Calculated properties

| Formula | Space group | Theory | Isochoric heat capacity (50 K) [J/(mol K)] | Isochoric heat capacity (100 K) [J/(mol K)] | Isochoric heat capacity (200 K) [J/(mol K)] | Isochoric heat capacity (298 K) [J/(mol K)] | Isochoric heat capacity (600 K) [J/(mol K)] | Isochoric heat capacity (1000 K) [J/(mol K)] |
|---|---|---|---|---|---|---|---|---|
| Sc6TaO12 | R-3 | r²SCAN | 44 | 139 | 294 | 370 | 443 | 462 |
| SiAsTe₃ | R3̄, No. 148 | r2SCAN+rVV10 | 58.5 | 90.0 | 110.5 | 117.5 | 122.5 | 124.0 |
| α-CrF₄ | P4₂/mnm, No. 136 | r2SCAN+U+rVV10 | 20.0 | 47.0 | 80.0 | 97.5 | 116.0 | 121.5 |
| BiAlO₃ | R3̄, No. 148 | r2SCAN+rVV10 | 16.0 | 35.0 | 69.0 | 90.5 | 114.0 | 120.5 |
| Sm₂SiO₄Se | Pbcm, No. 57 | r²SCAN | 33.6 | 76.0 | 124.8 | 151.2 | 182.4 | 192.8 |
| Zn2PdO4 | P4122 | r²SCAN | 18.2 | 52.5 | 105.0 | 133.7 | 162.4 | 170.1 |
| Pd₇Ga₃ | C2/m, No. 12 | r²SCAN | 89 | 177 | 227 | 239 | 247 | 248 |
| TaSn₂ | Fddd, No. 70 | r²SCAN | 33.9 | 58.5 | 69.9 | 72.6 | 74.4 | 74.7 |